crystal & symmetry & method & result \\
\hline
BAsO3 & P21/c & r2SCAN+rVV10 & vibrational free energy (50 K) 98 meV/atom; vibrational free energy (100 K) 96 meV/atom; vibrational free energy (200 K) 88 meV/atom; vibrational free energy (298 K) 73 meV/atom; vibrational free energy (1000 K) -150 meV/atom \\
Na3TaF8 & C2/c & r2SCAN meta-GGA & vibrational free energy (50 K) 51 meV/atom; vibrational free energy (100 K) 49 meV/atom; vibrational free energy (200 K) 36 meV/atom; vibrational free energy (298 K) 15 meV/atom; vibrational free energy (600 K) -89 meV/atom; vibrational free energy (1000 K) -284 meV/atom \\
NiAs-type MgSe & P63/mmc & r2SCAN meta-GGA & vibrational free energy (50 K) 32 meV/atom; vibrational free energy (100 K) 29 meV/atom; vibrational free energy (200 K) 12 meV/atom; vibrational free energy (298 K) -16 meV/atom; vibrational free energy (600 K) -145 meV/atom; vibrational free energy (1000 K) -376 meV/atom \\
Mg4Se3S & R3m & r2SCAN+rVV10 & vibrational free energy (50 K) 38 meV/atom; vibrational free energy (100 K) 34 meV/atom; vibrational free energy (200 K) 17 meV/atom; vibrational free energy (600 K) -134 meV/atom; vibrational free energy (1000 K) -357 meV/atom \\
BiFeSbO6 & P312 & r2SCAN+U & vibrational free energy (50 K) 62 meV/atom; vibrational free energy (100 K) 60 meV/atom; vibrational free energy (200 K) 50 meV/atom; vibrational free energy (298 K) 33 meV/atom; vibrational free energy (600 K) -57 meV/atom; vibrational free energy (1000 K) -232 meV/atom \\
AgBO$_2$ & Cc & r2SCAN meta-GGA & vibrational free energy (50 K) 94 meV/atom; vibrational free energy (100 K) 90 meV/atom; vibrational free energy (200 K) 76 meV/atom; vibrational free energy (298 K) 56 meV/atom; vibrational free energy (600 K) -38 meV/atom; vibrational free energy (1000 K) -212 meV/atom \\
rubidium samarium selenide (RbSmSe$_2$) & R$\bar{3}$m & r2SCAN+rVV10 & vibrational free energy (50 K) 20 meV/atom; vibrational free energy (100 K) 13 meV/atom; vibrational free energy (200 K) -14 meV/atom; vibrational free energy (298 K) -53 meV/atom; vibrational free energy (600 K) -216 meV/atom; vibrational free energy (1000 K) -493 meV/atom \\
NiCoGeO4 & Imma & r2SCAN+U & vibrational free energy (50 K) 70 meV/atom; vibrational free energy (100 K) 69 meV/atom; vibrational free energy (200 K) 62 meV/atom; vibrational free energy (298 K) 48 meV/atom; vibrational free energy (600 K) -31 meV/atom; vibrational free energy (1000 K) -190 meV/atom \\
silver gallium aluminum sulfide (Ag$_2$GaAlS$_4$) & I$\bar{4}$ & r2SCAN meta-GGA & vibrational free energy (50 K) 38 meV/atom; vibrational free energy (100 K) 34 meV/atom; vibrational free energy (200 K) 14 meV/atom; vibrational free energy (298 K) -15 meV/atom; vibrational free energy (600 K) -146 meV/atom; vibrational free energy (1000 K) -377 meV/atom \\
Y6Al2O & Fm-3m & r2SCAN meta-GGA & vibrational free energy (50 K) 28 meV/atom; vibrational free energy (100 K) 24 meV/atom; vibrational free energy (200 K) 2 meV/atom; vibrational free energy (298 K) -30 meV/atom; vibrational free energy (600 K) -172 meV/atom; vibrational free energy (1000 K) -420 meV/atom \\
bismuth manganese oxide (Bi$_{12}$MnO$_{20}$) & C2 & r2SCAN+U & vibrational free energy (50 K) 48 meV/atom; vibrational free energy (100 K) 44 meV/atom; vibrational free energy (200 K) 28 meV/atom; vibrational free energy (298 K) 2 meV/atom; vibrational free energy (600 K) -116 meV/atom; vibrational free energy (1000 K) -330 meV/atom \\
Mn2VS4 & P-1 & r2SCAN meta-GGA & vibrational free energy (50 K) 41 meV/atom; vibrational free energy (100 K) 39 meV/atom; vibrational free energy (200 K) 25 meV/atom; vibrational free energy (298 K) 2 meV/atom; vibrational free energy (600 K) -112 meV/atom; vibrational free energy (1000 K) -320 meV/atom \\
Heusler Fe$_2$VSi & - & r2SCAN meta-GGA & vibrational free energy (50 K) 49 meV/atom; vibrational free energy (100 K) 48 meV/atom; vibrational free energy (200 K) 38 meV/atom; vibrational free energy (298 K) 20 meV/atom; vibrational free energy (600 K) -76 meV/atom; vibrational free energy (1000 K) -262 meV/atom \\
Ag2MgSnTe4 & I-4 & r2SCAN+rVV10 & vibrational free energy (50 K) 19 meV/atom; vibrational free energy (100 K) 11 meV/atom; vibrational free energy (200 K) -20 meV/atom; vibrational free energy (298 K) -62 meV/atom; vibrational free energy (600 K) -236 meV/atom; vibrational free energy (1000 K) -526 meV/atom \\
Cu3AsSe3S & Cm & r2SCAN meta-GGA & vibrational free energy (50 K) 28 meV/atom; vibrational free energy (100 K) 23 meV/atom; vibrational free energy (200 K) 1 meV/atom; vibrational free energy (298 K) -31 meV/atom; vibrational free energy (600 K) -175 meV/atom; vibrational free energy (1000 K) -425 meV/atom \\
silver rhodium fluoride (AgRh$_2$F$_{12}$) & P$\bar{1}$ & r2SCAN+rVV10 & vibrational free energy (50 K) 55 meV/atom; vibrational free energy (100 K) 51 meV/atom; vibrational free energy (200 K) 37 meV/atom; vibrational free energy (298 K) 14 meV/atom; vibrational free energy (600 K) -94 meV/atom; vibrational free energy (1000 K) -293 meV/atom \\
dysprosium nickel gallium sulfide (Dy$_3$NiGaS$_7$) & P6$_3$ & r2SCAN meta-GGA & vibrational free energy (50 K) 36 meV/atom; vibrational free energy (100 K) 33 meV/atom; vibrational free energy (200 K) 16 meV/atom; vibrational free energy (298 K) -11 meV/atom; vibrational free energy (600 K) -137 meV/atom; vibrational free energy (1000 K) -362 meV/atom \\
NaSr$_2$IO$_6$ & P2$_1$/c & r2SCAN meta-GGA & vibrational free energy (50 K) 62 meV/atom; vibrational free energy (100 K) 60 meV/atom; vibrational free energy (200 K) 49 meV/atom; vibrational free energy (298 K) 30 meV/atom; vibrational free energy (600 K) -65 meV/atom; vibrational free energy (1000 K) -246 meV/atom \\
monoclinic CrCl$_3$ & - & r2SCAN+U+rVV10 & vibrational free energy (50 K) 40 meV/atom; vibrational free energy (100 K) 37 meV/atom; vibrational free energy (200 K) 23 meV/atom; vibrational free energy (298 K) -2 meV/atom; vibrational free energy (600 K) -119 meV/atom; vibrational free energy (1000 K) -332 meV/atom \\
Ni2MnGa & I4/mmm & r2SCAN meta-GGA & vibrational free energy (50 K) 35 meV/atom; vibrational free energy (100 K) 33 meV/atom; vibrational free energy (200 K) 18 meV/atom; vibrational free energy (298 K) -7 meV/atom; vibrational free energy (600 K) -128 meV/atom; vibrational free energy (1000 K) -346 meV/atom \\
magnesium indium aluminum sulfide (MgInAlS$_4$) & I$\bar{4}$ & r2SCAN meta-GGA & vibrational free energy (50 K) 45 meV/atom; vibrational free energy (100 K) 42 meV/atom; vibrational free energy (200 K) 27 meV/atom; vibrational free energy (298 K) 3 meV/atom; vibrational free energy (600 K) -110 meV/atom; vibrational free energy (1000 K) -319 meV/atom \\
Gd$_2$GeCl$_2$ & P$\bar{3}$m1 & r2SCAN+rVV10 & vibrational free energy (50 K) 25 meV/atom; vibrational free energy (100 K) 20 meV/atom; vibrational free energy (200 K) -2 meV/atom; vibrational free energy (298 K) -36 meV/atom; vibrational free energy (600 K) -183 meV/atom; vibrational free energy (1000 K) -438 meV/atom \\
Zn$_4$B$_6$O$_{13}$ & I$\bar{4}$3m & r2SCAN meta-GGA & vibrational free energy (50 K) 110 meV/atom; vibrational free energy (100 K) 109 meV/atom; vibrational free energy (200 K) 104 meV/atom; vibrational free energy (298 K) 95 meV/atom; vibrational free energy (600 K) 38 meV/atom; vibrational free energy (1000 K) -86 meV/atom \\
Ga2SbAs & I-42d & r2SCAN+rVV10 & vibrational free energy (50 K) 30 meV/atom; vibrational free energy (100 K) 25 meV/atom; vibrational free energy (200 K) 5 meV/atom; vibrational free energy (298 K) -26 meV/atom; vibrational free energy (600 K) -165 meV/atom; vibrational free energy (1000 K) -408 meV/atom \\
Ag$_5$MgSbO$_6$ & P$\bar{3}$1c & r2SCAN meta-GGA & vibrational free energy (50 K) 51 meV/atom; vibrational free energy (100 K) 48 meV/atom; vibrational free energy (200 K) 33 meV/atom; vibrational free energy (298 K) 10 meV/atom; vibrational free energy (600 K) -101 meV/atom; vibrational free energy (1000 K) -305 meV/atom \\
Si$_2$SeS$_3$ & Cm & r2SCAN+rVV10 & vibrational free energy (50 K) 52 meV/atom; vibrational free energy (100 K) 48 meV/atom; vibrational free energy (200 K) 32 meV/atom; vibrational free energy (298 K) 8 meV/atom; vibrational free energy (600 K) -105 meV/atom; vibrational free energy (1000 K) -312 meV/atom \\
thallium vanadium oxide (TlV$_3$O$_8$) & P2$_1$/m & r2SCAN meta-GGA & vibrational free energy (50 K) 72 meV/atom; vibrational free energy (100 K) 69 meV/atom; vibrational free energy (200 K) 57 meV/atom; vibrational free energy (298 K) 38 meV/atom; vibrational free energy (600 K) -54 meV/atom; vibrational free energy (1000 K) -231 meV/atom \\
LiZnPO4 & Pna21 & r2SCAN meta-GGA & vibrational free energy (50 K) 88 meV/atom; vibrational free energy (100 K) 87 meV/atom; vibrational free energy (200 K) 79 meV/atom; vibrational free energy (298 K) 65 meV/atom; vibrational free energy (600 K) -9 meV/atom; vibrational free energy (1000 K) -160 meV/atom \\
AgNO$_3$ & R3c & r2SCAN meta-GGA & vibrational free energy (50 K) 87 meV/atom; vibrational free energy (100 K) 82 meV/atom; vibrational free energy (200 K) 66 meV/atom; vibrational free energy (298 K) 41 meV/atom; vibrational free energy (600 K) -64 meV/atom; vibrational free energy (1000 K) -256 meV/atom \\
zinc palladium platinum oxide (ZnPd$_2$PtO$_6$) & Cmmm & r2SCAN meta-GGA & vibrational free energy (50 K) 71 meV/atom; vibrational free energy (100 K) 69 meV/atom; vibrational free energy (200 K) 61 meV/atom; vibrational free energy (298 K) 45 meV/atom; vibrational free energy (600 K) -37 meV/atom; vibrational free energy (1000 K) -201 meV/atom \\
cesium sodium tin phosphide (Cs$_3$Na$_2$SnP$_3$) & Cmce & r2SCAN+rVV10 & vibrational free energy (50 K) 24 meV/atom; vibrational free energy (100 K) 18 meV/atom; vibrational free energy (200 K) -8 meV/atom; vibrational free energy (298 K) -45 meV/atom; vibrational free energy (600 K) -202 meV/atom; vibrational free energy (1000 K) -470 meV/atom \\
lanthanum yttrium selenide (LaY$_3$Se$_6$) & P2$_1$/m & r2SCAN+rVV10 & vibrational free energy (50 K) 25 meV/atom; vibrational free energy (100 K) 20 meV/atom; vibrational free energy (200 K) -3 meV/atom; vibrational free energy (298 K) -37 meV/atom; vibrational free energy (600 K) -185 meV/atom; vibrational free energy (1000 K) -441 meV/atom \\